Calculated properties

With r2SCAN, we obtain for NaCl-type YAs a unit-cell volume (Z = 4) of 197.7 Å³.
With r²SCAN+rVV10, we obtain for AuSnO(BO3) (P-1) a unit cell volume of 193.2 Å³, a number of formula units Z of 2 and a volume per atom of 13.80 Å³.
With r2SCAN, we obtain for Zn$_4$Cu$_5$Ni$_2$ (No. 139) a unit-cell volume (22 atoms) of 261.1 Å³ and a volume per atom of 11.87 Å³.
With MACE-MPA-0 (machine-learned potential), we obtain for Cu$_2$Pt$_3$Ba (No. 191) a cell volume of 111.3 Å³ and a number of atoms in the cell of 6.
With r2SCAN, we obtain for monoclinic Cu$_2$GeS$_3$ a unit cell volume of 438.7 Å³ and a number of formula units Z of 4.
Calculations on ZrSe$_3$ (No. 63) with r²SCAN+D3(BJ) yield a volume of the conventional unit cell of 389.6 Å³ and a number of formula units Z of 4.
Calculations on PdNi3Ag2Sn2 (Pm) with PBE yield a unit cell volume (Z = 1) of 124.8 Å³.
Calculations on PtRhMo$_2$ (No. 65) with TM yield a cell volume V of 118.0 Å³ and a number of atoms in the cell of 8.
With MACE-MPA-0 (machine-learned potential), we obtain for TiPbO$_3$ (No. 74) a cell volume of 251.1 Å³, a number of formula units Z of 4 and a volume per atom of 12.55 Å³.
Calculations on BaCs$_2$F$_4$ (No. 65) with r2SCAN yield a volume of the conventional unit cell of 430.6 Å³ and a number of atoms in the cell of 14.
With r²SCAN+D3(BJ), we obtain for alpha-Li$_2$O a unit-cell volume of 92.78 Å³ and a number of atoms in the cell of 12.
Calculations on BiScSb$_2$Te$_6$ (No. 6) with PET-OMAD-S+D3(BJ) (machine-learned potential) yield a unit cell volume of 295.4 Å³, a number of atoms in the cell of 10 and a volume per atom of 29.54 Å³.
Calculations on Pd$_4$Cr (No. 87) with PBEsol (remark: not the ground state) yield a unit cell volume of 142.9 Å³ and a number of formula units Z of 2.
Calculations on SnNa$_2$Cs$_3$P$_3$ (No. 64) with r²SCAN+rVV10 yield a unit cell volume (72 atoms) of 2231 Å³.
Calculations on TiLi$_2$K$_2$Se$_4$ (No. 121) with HSEsol yield a volume of the unit cell of 573.8 Å³, a number of formula units Z of 2 and a volume per atom of 31.88 Å³.
With SevenNet-l3i5 (machine-learned potential), we obtain for pyrite-type RuS$_2$ a conventional cell volume (12 atoms) of 180.8 Å³.
Calculations on AuV$_2$C (No. 194) with r2SCAN yield a unit cell volume of 98.88 Å³, a number of formula units Z of 2 and a volume per atom of 12.36 Å³.
Calculations on Ru$_3$ZrSc$_2$Si$_3$ (No. 38) with mBEEF yield a cell volume (18 atoms) of 277.5 Å³.
With r2SCAN, we obtain for MgAu$_2$SiS$_3$Se (No. 8) a unit cell volume (Z = 2) of 357.8 Å³.
Calculations on PbCuI3 (P-3m1) with r²SCAN+rVV10 yield a conventional cell volume of 352.9 Å³, a number of atoms in the cell of 10 and a volume per atom of 35.29 Å³.
With r2SCAN, we obtain for MnNi (P-6m2) (remark: not the ground state; doubtful) a cell volume (2 atoms) of 20.73 Å³ and a volume per atom of 10.36 Å³.
With EAM (force field), we obtain for Co$_3$WTa (No. 9) (remark: doubtful: it relaxed to a cell whose proportions differ from the given one's by over 8%) a unit-cell volume (Z = 4) of 263.8 Å³.
Calculations on NbZr$_2$YO$_8$ (No. 82) with HSE06 yield a unit cell volume (Z = 2) of 279.1 Å³ and a volume per atom of 11.63 Å³.
Calculations on HgZn3S4 (P3m1) with PBEsol+D3(BJ) yield a cell volume of 160.4 Å³ and a number of formula units Z of 1.
With r²SCAN+SOC, we obtain for Pd$_5$CuV$_2$ (No. 139) a unit cell volume (Z = 2) of 224.6 Å³ and a volume per atom of 14.04 Å³.
With r2SCAN, we obtain for MgZn3S4 (P3m1) a cell volume V of 162.4 Å³ and a number of atoms in the cell of 8.
With r²SCAN+U, we obtain for Li2Lu2FeO5 (Cm) a unit cell volume of 223.8 Å³, a number of formula units Z of 2 and a volume per atom of 11.19 Å³.
With r2SCAN, we obtain for Pd$_5$SrP$_3$ (No. 63) a volume of the unit cell of 612.0 Å³ and a number of atoms in the cell of 36.
With SevenNet-0 (machine-learned potential), we obtain for Sn$_2$Au$_2$MgSr (No. 164) a unit cell volume (6 atoms) of 148.8 Å³.
Calculations on WZn$_2$MgAs$_4$ (No. 121) with MACE-MPA-0 (machine-learned potential) yield a unit cell volume (16 atoms) of 391.5 Å³.
Calculations on Zr$_2$MoC$_3$ (No. 156) with WC yield a conventional cell volume of 88.38 Å³, a number of atoms in the cell of 6 and a volume per atom of 14.73 Å³.
With PET-OMat-S (machine-learned potential), we obtain for zinc blende CdS (No. 216) a unit cell volume (Z = 4) of 209.2 Å³.